According to r2SCAN meta-GGA, the cerium uranium sulfide Ce2US3 (P-3m1, no. 164) has a net magnetization of 0.13 Bohr magnetons per atom.
According to r2SCAN+rVV10, C16H14N4O (P21, no. 4) has an energy separation ΔE to the next valence band of 0.00 eV.
At the r2SCAN meta-GGA level, the Sr-Ag-Zn compound SrAg2Zn2 (I4/mmm, no. 139) shows a mean Bader charge on strontium atoms of 1.42 e, a mean Bader charge on silver atoms of -0.58 e and a mean Bader charge on zinc atoms of -0.13 e.
According to r2SCAN meta-GGA, Sr2AlNbO6 (Fm-3m) (+1% biaxial strain in the (110) plane, other dimensions held) has a lowest q = 0 optical phonon frequency ν_opt (minus sign if imaginary) of 44.13 cm-1, a ⟨ε_∞⟩ of 4.236 and an orientationally averaged refractive index in the long-wavelength limit of 2.058.
At the r2SCAN meta-GGA level, β-BaMo2TeO9 shows an average on-site force constant of Ba of 69 N/m, an average on-site force constant of Mo of 750 N/m, an average on-site force constant of Te of 422 N/m and an average on-site force constant of O of 243 N/m.
At the r2SCAN+rVV10 level, the Sc-Ti-Fe-Re compound ScTiFe2Re2 (Imm2, no. 44) (remark: doubtful) shows a V/N of 15.1 Å^3/atom.
At the DFT-LDA level, the palladium platinum nickel germanide PdPt2NiGe2 (P3m1, no. 156) shows a D(E) averaged from about 0.2 eV below to about 0.2 eV above E_F of 0.385 states/eV per atom.
At the r2SCAN with HSE06 band edges level, germanium-site boron (B(Ge)) in ordered Ge0.3125Si0.6875 (Cm, no. 8) (under growth conditions most conducive to the defect, on the 2a site at (0.53, 0, 0.61)) shows a formation energy in the 0 charge state with the Fermi level at the valence band maximum of 1.12 eV and a formation energy in the -1 charge state with the Fermi level at the valence band maximum of 1.15 eV.